Calculated properties

When NbEuBa2O6 [C2/c, no. 15] is calculated with r2SCAN shifted to the HSE06 gap, the refractive index at 589 nm (at 26° from c) is 2.00, the refractive index at 589 nm (along b) is 2.01 and the refractive index at 589 nm (at 45° from a) is 2.02. When ScYBa3S6 [R-3c, no. 167] is calculated with r2SCAN+rVV10 shifted to the HSE06 gap, the refractive index at 589 nm (across c) is 2.40 and the refractive index at 589 nm (along c) is 2.56.